DFT results

[r2SCAN] Ca5Au5Zn2 (C2/m): resistivity times mean free path along worst axis = 23.7 ×10⁻¹⁶ Ω m²
[r2SCAN] NaY(CO3)F2 (Pnma): electronic permittivity = 2.45, ionic permittivity = 4.72, refractive index = 1.56, birefringence = 0.177, reflectance below the gap = 0.048, electronic polarisability = 7.80 Å³ per formula unit; vs measured: refractive index = 1.457 (at 589 nm, least principal value)